{"compound": "LaNdH2I4", "space_group": "P-6m2, #187", "method": "r2SCAN+rVV10 shifted to the HSE06 gap", "remark": "4f levels left out", "onset of direct absorption at 1 per μm [eV]": 4.05, "calculated onset above band gap [eV]": 0.28, "onset of direct absorption at 10 per μm [eV]": 4.29, "direct absorption at 589 nm [per μm]": 0.00, "efficiency of an ideal solar cell 0.5 μm thick by direct absorption [%]": 0.1}
{"compound": "AgZnGaS3", "space_group": "Cm, #8", "system": "V_Ga, under the most favorable growth conditions for the defect", "method": "r2SCAN with HSE06 band edges", "formation energy with Fermi level at valence band top (charge +1) [eV]": 1.68, "formation energy with Fermi level at valence band top (charge -2) [eV]": 3.51, "formation energy with Fermi level at valence band top (charge -3) [eV]": 5.17}
{"compound": "Sc6FeAl2", "space_group": "P-62m, #189", "method": "DFT-r2SCAN", "shear modulus [GPa]": 37.4, "Young's modulus [GPa]": 95.1, "Poisson ratio": 0.27, "density [g/cm³]": 3.30, "hydrostatic bulk modulus [GPa]": 68.9, "universal anisotropy index": 0.49}
{"compound": "Ca2ZrO4", "space_group": "Pbam", "method": "DFT-HSE06", "calculated least direct gap [eV]": 5.47, "calculated band gap with spin-orbit coupling [eV]": 5.47}